First-principles data

At the DFT-r2SCAN level, HfTi₅B₄N₄ (space group R-3m) shows a magnetic moment of 0.00 μB per formula unit.